{"formula": "Sr4Nb3VO12", "sg": "Im-3m", "xc": "r2SCAN+U", "average volume of strontium atoms by Bader partitioning [Å3]": 16.4, "average volume of niobium atoms by Bader partitioning [Å3]": 9.1, "average volume of vanadium atoms by Bader partitioning [Å3]": 8.4, "average volume of oxygen atoms by Bader partitioning [Å3]": 13.1}
{"formula": "NaTlYCl5", "sg": "C2/c", "xc": "r2SCAN+rVV10", "average volume of sodium atoms by Bader partitioning [Å3]": 10.1, "average volume of thallium atoms by Bader partitioning [Å3]": 33.4, "average volume of yttrium atoms by Bader partitioning [Å3]": 13.9, "average volume of chlorine atoms by Bader partitioning [Å3]": 35.1}
{"formula": "C15H9BrN2O", "sg": "P-1", "xc": "r2SCAN+rVV10", "average volume of carbon atoms by Bader partitioning [Å3]": 10.1, "average volume of hydrogen atoms by Bader partitioning [Å3]": 6.1, "average volume of oxygen atoms by Bader partitioning [Å3]": 18.9, "average volume of nitrogen atoms by Bader partitioning [Å3]": 19.7, "average volume of bromine atoms by Bader partitioning [Å3]": 34.3}
{"formula": "SrSn2O3", "sg": "Pcca", "xc": "r2SCAN+rVV10", "average volume of strontium atoms by Bader partitioning [Å3]": 17.3, "average volume of tin atoms by Bader partitioning [Å3]": 31.1, "average volume of oxygen atoms by Bader partitioning [Å3]": 17.0}
{"formula": "CuAl", "sg": "Cm", "xc": "r²SCAN", "average volume of copper atoms by Bader partitioning [Å3]": 15.7, "average volume of aluminum atoms by Bader partitioning [Å3]": 10.6}
{"formula": "Ag4TeSe5", "sg": "I4/m", "xc": "r²SCAN", "average volume of silver atoms by Bader partitioning [Å3]": 18.6, "average volume of tellurium atoms by Bader partitioning [Å3]": 22.1, "average volume of selenium atoms by Bader partitioning [Å3]": 24.4}
{"formula": "Ti2(PO4)2(SeO4)", "sg": "Cc", "xc": "r²SCAN", "average volume of titanium atoms by Bader partitioning [Å3]": 6.8, "average volume of phosphorus atoms by Bader partitioning [Å3]": 2.8, "average volume of selenium atoms by Bader partitioning [Å3]": 8.0, "average volume of oxygen atoms by Bader partitioning [Å3]": 16.0}
{"formula": "SrMoNiP2", "sg": "I-4m2", "xc": "r²SCAN", "average volume of strontium atoms by Bader partitioning [Å3]": 19.0, "average volume of molybdenum atoms by Bader partitioning [Å3]": 15.7, "average volume of nickel atoms by Bader partitioning [Å3]": 13.0, "average volume of phosphorus atoms by Bader partitioning [Å3]": 22.6}
{"formula": "Ni9Al3C", "sg": "P4/mmm", "xc": "r²SCAN", "average volume of nickel atoms by Bader partitioning [Å3]": 12.8, "average volume of aluminum atoms by Bader partitioning [Å3]": 5.9, "average volume of carbon atoms by Bader partitioning [Å3]": 7.3}
{"formula": "La2RuSi2", "sg": "C2/m", "xc": "r²SCAN", "average volume of lanthanum atoms by Bader partitioning [Å3]": 24.2, "average volume of ruthenium atoms by Bader partitioning [Å3]": 21.7, "average volume of silicon atoms by Bader partitioning [Å3]": 22.2}
{"formula": "RbLa2C6O6N6Cl", "sg": "P63/m", "xc": "r²SCAN", "average volume of rubidium atoms by Bader partitioning [Å3]": 27.7, "average volume of lanthanum atoms by Bader partitioning [Å3]": 18.0, "average volume of carbon atoms by Bader partitioning [Å3]": 4.2, "average volume of oxygen atoms by Bader partitioning [Å3]": 13.5, "average volume of nitrogen atoms by Bader partitioning [Å3]": 13.8, "average volume of chlorine atoms by Bader partitioning [Å3]": 33.9}
{"formula": "ZrWAl", "sg": "R-3m", "xc": "r²SCAN", "average volume of zirconium atoms by Bader partitioning [Å3]": 15.6, "average volume of tungsten atoms by Bader partitioning [Å3]": 24.3, "average volume of aluminum atoms by Bader partitioning [Å3]": 14.8}
{"formula": "SrLaSi3", "sg": "Cmcm", "xc": "r²SCAN", "average volume of strontium atoms by Bader partitioning [Å3]": 20.8, "average volume of lanthanum atoms by Bader partitioning [Å3]": 23.4, "average volume of silicon atoms by Bader partitioning [Å3]": 25.0}
{"formula": "PuSnOSe2", "sg": "P4/nmm", "xc": "r2SCAN+rVV10", "average volume of plutonium atoms by Bader partitioning [Å3]": 18.4, "average volume of tin atoms by Bader partitioning [Å3]": 20.6, "average volume of oxygen atoms by Bader partitioning [Å3]": 11.2, "average volume of selenium atoms by Bader partitioning [Å3]": 29.8}
{"formula": "La6AgAl2", "sg": "Immm", "xc": "r²SCAN", "average volume of lanthanum atoms by Bader partitioning [Å3]": 31.7, "average volume of silver atoms by Bader partitioning [Å3]": 38.0, "average volume of aluminum atoms by Bader partitioning [Å3]": 30.7}
{"formula": "Ba3ZrS5", "sg": "I4/mcm", "xc": "r2SCAN+rVV10", "average volume of barium atoms by Bader partitioning [Å3]": 26.7, "average volume of zirconium atoms by Bader partitioning [Å3]": 14.3, "average volume of sulfur atoms by Bader partitioning [Å3]": 32.5}
{"formula": "ScCuAu4", "sg": "P4/mmm", "xc": "r²SCAN", "average volume of scandium atoms by Bader partitioning [Å3]": 10.1, "average volume of copper atoms by Bader partitioning [Å3]": 11.8, "average volume of gold atoms by Bader partitioning [Å3]": 20.2}
{"formula": "Y6GeS4", "sg": "Cmcm", "xc": "r²SCAN", "average volume of yttrium atoms by Bader partitioning [Å3]": 17.5, "average volume of germanium atoms by Bader partitioning [Å3]": 37.9, "average volume of sulfur atoms by Bader partitioning [Å3]": 27.0}
{"formula": "bismuth-I", "xc": "r2SCAN+rVV10", "average volume of bismuth atoms by Bader partitioning [Å3]": 35.5}
{"formula": "Ru2VGe", "sg": "Fm-3m", "xc": "r²SCAN", "average volume of ruthenium atoms by Bader partitioning [Å3]": 16.0, "average volume of vanadium atoms by Bader partitioning [Å3]": 9.0, "average volume of germanium atoms by Bader partitioning [Å3]": 12.5}
{"formula": "Hf2Cr4Zn3C3", "sg": "C2/c", "xc": "r²SCAN", "average volume of hafnium atoms by Bader partitioning [Å3]": 13.6, "average volume of chromium atoms by Bader partitioning [Å3]": 10.2, "average volume of zinc atoms by Bader partitioning [Å3]": 16.6, "average volume of carbon atoms by Bader partitioning [Å3]": 10.6}
{"formula": "Rb2TcBrCl5", "sg": "I4mm", "xc": "r2SCAN+rVV10", "average volume of rubidium atoms by Bader partitioning [Å3]": 26.9, "average volume of technetium atoms by Bader partitioning [Å3]": 12.5, "average volume of bromine atoms by Bader partitioning [Å3]": 33.2, "average volume of chlorine atoms by Bader partitioning [Å3]": 29.6}
{"formula": "K2AuNbSe4", "sg": "Fddd", "xc": "r2SCAN+rVV10", "average volume of potassium atoms by Bader partitioning [Å3]": 22.4, "average volume of gold atoms by Bader partitioning [Å3]": 26.6, "average volume of niobium atoms by Bader partitioning [Å3]": 15.1, "average volume of selenium atoms by Bader partitioning [Å3]": 36.9}
{"formula": "Fr2NaInAs2", "sg": "Ibam", "xc": "r2SCAN+rVV10", "average volume of francium atoms by Bader partitioning [Å3]": 44.0, "average volume of sodium atoms by Bader partitioning [Å3]": 10.2, "average volume of indium atoms by Bader partitioning [Å3]": 22.2, "average volume of arsenic atoms by Bader partitioning [Å3]": 41.2}
{"formula": "Er2OBr3", "sg": "C2/m", "xc": "r2SCAN+rVV10", "average volume of erbium atoms by Bader partitioning [Å3]": 15.3, "average volume of oxygen atoms by Bader partitioning [Å3]": 13.0, "average volume of bromine atoms by Bader partitioning [Å3]": 33.7}
{"formula": "HgNiPaSe3", "sg": "P-1", "xc": "r2SCAN+rVV10", "average volume of mercury atoms by Bader partitioning [Å3]": 38.1, "average volume of nickel atoms by Bader partitioning [Å3]": 13.4, "average volume of protactinium atoms by Bader partitioning [Å3]": 19.8, "average volume of selenium atoms by Bader partitioning [Å3]": 30.6}
{"formula": "YRh7", "sg": "Fm-3m", "xc": "r²SCAN", "average volume of yttrium atoms by Bader partitioning [Å3]": 11.6, "average volume of rhodium atoms by Bader partitioning [Å3]": 15.2}
{"formula": "TiW", "sg": "Pmmn", "xc": "r²SCAN", "average volume of titanium atoms by Bader partitioning [Å3]": 12.2, "average volume of tungsten atoms by Bader partitioning [Å3]": 20.3}
{"formula": "BaSi(PO4)2", "sg": "C2/m", "xc": "r²SCAN", "average volume of barium atoms by Bader partitioning [Å3]": 24.4, "average volume of silicon atoms by Bader partitioning [Å3]": 2.4, "average volume of phosphorus atoms by Bader partitioning [Å3]": 2.7, "average volume of oxygen atoms by Bader partitioning [Å3]": 14.5}
{"formula": "Ba2ZrTiS6", "sg": "R-3m", "xc": "r²SCAN", "average volume of barium atoms by Bader partitioning [Å3]": 27.4, "average volume of zirconium atoms by Bader partitioning [Å3]": 11.9, "average volume of titanium atoms by Bader partitioning [Å3]": 8.6, "average volume of sulfur atoms by Bader partitioning [Å3]": 28.1}
{"formula": "Sc4Pd2CuZn", "sg": "R-3m", "xc": "r²SCAN", "average volume of scandium atoms by Bader partitioning [Å3]": 11.4, "average volume of palladium atoms by Bader partitioning [Å3]": 27.1, "average volume of copper atoms by Bader partitioning [Å3]": 21.5, "average volume of zinc atoms by Bader partitioning [Å3]": 21.5}
{"formula": "CrPd5Au6", "sg": "Immm", "xc": "r²SCAN", "average volume of chromium atoms by Bader partitioning [Å3]": 10.9, "average volume of palladium atoms by Bader partitioning [Å3]": 15.4, "average volume of gold atoms by Bader partitioning [Å3]": 17.7}